DFT results

Task: estimate the PET-OMat-S (machine-learned potential) result for NbNi (P21/m).
Answer: volume of the unit cell 57.66 Å³ and number of formula units Z 2

Q: What does PET-OMat-S (machine-learned potential) give for InGa₄Sb₅ (R3m)?
A: The conventional cell volume (hexagonal axes) is 939.6 Å³ and the number of formula units Z is 3.

Task: estimate the LDA result for BaSr₃S₄ (P4/mmm).
Answer: unit cell volume 217.0 Å³ and number of formula units Z 1

Task: estimate the r2SCAN result for MnSn2O6 (P42/mnm).
Answer: unit cell volume (18 atoms) 200.3 Å³

Q: What does r2SCAN give for Ag₅MgS₄ (Immm)?
A: The conventional cell volume is 386.8 Å³ and the number of formula units Z is 2.

Q: What does r2SCAN+rVV10 give for C14H8S2 (P21/c)?
A: The unit cell volume is 513.6 Å³ and the number of atoms in the cell is 48.

Q: What does vdW-DF3-opt2 give for NbTiN (P4/nmm)?
A: The unit-cell volume is 77.30 Å³ and the number of atoms in the cell is 6.

Task: estimate the PBEsol result for SnPbSi (C2/m).
Answer: volume of the unit cell (12 atoms) 326.7 Å³ and volume per atom 27.22 Å³

Task: estimate the r2SCAN+rVV10 result for WMoSe₃Te (P3̄m1).
Answer: volume of the conventional unit cell 263.2 Å³, number of formula units Z 2 and volume per atom 21.93 Å³

Q: What does LDA give for Sb2S3 (P21/m)?
A: The unit-cell volume (10 atoms) is 238.7 Å³ and the volume per atom is 23.87 Å³.

Task: estimate the PET-OMat-S (machine-learned potential) result for SrCa3Ni4C4 (I-42m).
Answer: unit cell volume 397.4 Å³ and number of formula units Z 2

Q: What does HSE06 give for MgZr₃Pt₂PdAl₂ (Amm2)?
A: The cell volume (18 atoms) is 323.6 Å³.

Q: What does PBE0 give for GdAgGe (P-62m)?
A: The unit cell volume is 191.3 Å³, the number of atoms in the cell is 9 and the volume per atom is 21.26 Å³.

Q: What does MACE-MPA-0 (machine-learned potential) give for CaTe₃ (Aea2)?
A: The cell volume V (Z = 4) is 552.6 Å³ and the volume per atom is 34.54 Å³.

Q: What does rev-vdW-DF2 give for half-Heusler LuPtBi (F-43m)?
A: The cell volume V (Z = 4) is 296.3 Å³.

Task: estimate the r2SCAN result for Bi₂Te₃O₁₂ (C2/c).
Answer: volume of the unit cell 918.0 Å³ and number of formula units Z 4